Computed values

| Formula | Space group | Theory | Remark | Result |
|---|---|---|---|---|
| rhombohedral AlBiO6Sc2 | No. 146 | LDA | - | volume of the conventional unit cell (hexagonal axes, 30 atoms) 335.0 Å³ |
| orthorhombic N3VW | No. 26 | r²SCAN | - | volume of the conventional unit cell (Z = 8) 396.0 Å³; volume per atom 9.900 Å³ |
| rhombohedral As8B2Ga5In | No. 160 | PET-OMat-S (machine-learned potential) | - | volume of the conventional unit cell (hexagonal axes) 1054 Å³; number of formula units Z 3 |
| orthorhombic Hf2MgO6Sr | No. 63 | r2SCAN+U | - | volume of the conventional unit cell 501.6 Å³; number of formula units Z 4 |
| trigonal FeO6RuSr | No. 163 | GGA-PBEsol | doubtful | volume of the conventional unit cell (18 atoms) 229.9 Å³ |
| cubic K3Sb | - | PBE+D4 | - | volume of the conventional unit cell (16 atoms) 614.1 Å³ |
| Y4In2CN | P-3m1 | r²SCAN | - | volume of the conventional unit cell 176.7 Å³; number of atoms in the cell 8 |
| Hf6VCrMn8 | I4/mmm | PET-OMat-S (machine-learned potential) | - | volume of the conventional unit cell (32 atoms) 477.2 Å³ |